[DFT-r2SCAN] iron cobalt silicide Fe8Co2Si in C2/m, (10-1)-oriented surface: surface energy γ = 2.36 J/m²
[DFT-HSE06] IrCo2AgAl4 intermetallic in R-3m, (11-20)-oriented surface, 10.4 Å thick layer (remark: doubtful: it includes the strain energy of another functional's geometry): surface energy γ = 1.52 J/m²
[LAK] sodium gallium arsenide NaGaAs in C2/m, (001)-oriented surface, 14.2 Å thick layer (remark: doubtful: it includes the strain energy of another functional's geometry): surface energy γ = 0.26 J/m²
[r2SCAN+rVV10] Sc5Sb2Te2 in Cmce, (112)-oriented surface: surface energy γ = 1.01 J/m²